crystal  space group  case  theory  remark  result
titanium dioxide(B)  -  interstitial Ti  r2SCAN with HSE06 band edges  further charges may be stable  trap level E_t − E_v (4+/3+) 2.93 eV; trap depth E_c − E_t (4+/3+) 1.44 eV; trap level E_t − E_v (3+/2+) 3.46 eV; trap depth E_c − E_t (3+/2+) 0.92 eV
BaGeTeO6  P312  O vacancy  r2SCAN with HSE06 band edges  further charges may be stable  trap level E_t − E_v (2+/1+) 2.30 eV; trap depth E_c − E_t (2+/1+) 2.73 eV; trap level E_t − E_v (1+/0) 2.40 eV; trap depth E_c − E_t (1+/0) 2.63 eV
lanthanum sesquisulfide (La2S3)  Pnma  O-on-S substitution, 4c site (0.01, 0.25, 0.39)  DD-RSH-CAM  -  trap level E_t − E_v (1+/0) 0.36 eV; trap depth E_c − E_t (1+/0) 1.55 eV
beta-GeSe2  P21/c  Se vacancy, site 4e at 0.17 0.02 0.19  DD-RSH-CAM  further charges may be stable  trap level E_t − E_v (2+/0) 0.69 eV; trap depth E_c − E_t (2+/0) 2.56 eV; trap level E_t − E_v (0/1−) 2.60 eV; trap depth E_c − E_t (0/1−) 0.65 eV; trap level E_t − E_v (1−/2−) 2.61 eV; trap depth E_c − E_t (1−/2−) 0.63 eV